Computed values

crystal & symmetry & system & functional & remark & result \\
\hline
GaNSr & P4/nmm & -1% uniaxial deformation along [100] & DFT-PBEsol & - & lowest zone-center optical phonon frequency (negative if imaginary) 65.22 cm^-1 \\
RuPtAl2 & P4/mmm & - & DFT (r2SCAN) & - & volume 13.6 A^3/atom \\
ZnBeS2 & Pna21 & - & DFT (r2SCAN) & - & effective mass of electrons 0.51 m_e \\
γ-Cu2O7V2 & - & - & DFT (r2SCAN) & - & frequency of the highest phonon mode 985 cm^-1; highest LO phonon frequency at Γ 985 cm^-1; mean vibrational frequency 387 cm^-1; first-moment Debye temperature 742 K; largest phonon band gap 144 cm^-1; zero-point energy 71.9 meV per atom \\
MnO3Zn & C2/m & - & r²SCAN+U & - & mean Bader atomic volume of zinc 8.5 Å³; mean Bader atomic volume of manganese 6.7 Å³; mean Bader atomic volume of oxygen 12.0 Å³ \\
BPSi2 & I-42d & 4 GPa & DFT-PBEsol & - & volume 14.6 A^3/atom \\
H6N3OP & P2_1/c & - & r²SCAN+rVV10 & - & electron density-of-states effective mass 0.51 m_e; CB effective density of states at 300 K 9.2e+18 cm^-3; CB1–CB2 separation 1.65 eV; m_h* 5.5 m_e; m_dh* 5.5 m_e; effective density of states in the valence band at 300 K 3.2e+20 cm^-3 \\
Ag3NbS4 & P-43m & - & r²SCAN+rVV10 & - & modulus of rigidity 11.4 GPa; E 29.9 GPa; Poisson coefficient 0.31; mass per unit volume 4.21 g/cm³; modulus of hydrostatic compression 26.8 GPa; universal anisotropic index 2.5 \\
O8PdS2Tl & P-1 & - & DFT (r2SCAN) & - & E_hull 17 meV per atom; atomisation energy per atom 4.08 eV/atom; mass per unit volume 4.94 g/cm³; energy of formation including the spin-orbit interaction -1.160 eV/atom \\
Cd4O8SiSn & I-4 & - & MACE-MPA-0 (machine-learned potential) & without LO-TO splitting & ω_max(Γ) 797 cm^-1 \\
cadmium thiogallate (CdGa2S4) & - & holes & r²SCAN+SOC & - & Seebeck coefficient at 600 K and a carrier concentration of 1e+18 cm⁻³ 770 uV/K; Seebeck coefficient at 600 K and a carrier concentration of 1e+19 cm⁻³ 572 uV/K; Seebeck coefficient at 600 K and a carrier concentration of 1e+20 cm⁻³ 375 uV/K; Seebeck coefficient at 600 K and a carrier concentration of 1e+21 cm⁻³ 186 uV/K \\
β-Si3N4 & P63/m & C on N's site next to Hf on Si's site & hybrid DFT (HSE06) & some electrons of C_N–Hf_Si(-2) may be the host's own; some electrons of Hf_Si(-2) may be the host's own & binding energy (E_F at the CBM, positive means attraction) -1.65 eV \\
Fe2Pt3Rh3 & Pmmm & - & DFT (r2SCAN) & - & (ρλ)_max (worst transport axis) 9.70 ×10⁻¹⁶ Ω m²; current spin polarization 28 % \\
Ba2PuS6Th & P2_1/c & - & r²SCAN+rVV10 & - & magnitude of the Pu spin magnetic moment with spin-orbit coupling 3.74 Bohr magnetons; spin contribution to the total magnetic moment with SOC 3.84 μB per formula unit \\
CoCs2FeS4 & Fddd & - & r²SCAN+rVV10 & - & n(S 3p) per atom summed over filled states 4.9; band center ε_3p − E_F of occupied S states -2.93 eV \\
CaLaY4 & C2/m & - & DFT (r2SCAN) & - & volume scaling exponent of the magnetic moment 0.75; modulus of hydrostatic compression 32.7 GPa \\
HfTe2 & I4/mmm & - & r²SCAN+rVV10 & - & formation energy -0.29 eV/atom \\
AgGa5S8 & P-42m & - & DFT (r2SCAN) & - & static relative permittivity 8.8 \\
As2PSc3 & P-3m1 & - & DFT (r2SCAN) & - & mean Bader atomic volume of scandium 10.9 Å³; mean Bader atomic volume of arsenic 29.5 Å³; mean Bader atomic volume of phosphorus 28.0 Å³ \\
PdPtS8Sn2 & P-1 & biaxial ε_∥ = +1.2%, (100) plane & rVV10 & - & lowest zone-center optical phonon frequency (negative if imaginary) 69.63 cm^-1 \\
Co2Fe3Mn2 & Cm & - & DFT-PBEsol & - & formation energy 0.10 eV/atom \\
BaCuSe3Y & Cmcm & Zr_Y center & r²SCAN+rVV10 with HSE06 band edges & further charges may be stable & number of unpaired spins in charge state +1 0.00; number of unpaired spins in charge state 0 1 \\
Al2Mg2S2Se3 & P-3m1 & atomically thin sheet, layer count 1 & HSE06+D3 & - & cleaving energy 0.20 J m⁻² \\
CGe7 & Pmm2 & - & DFT (r2SCAN) & - & formation energy 0.27 eV/atom \\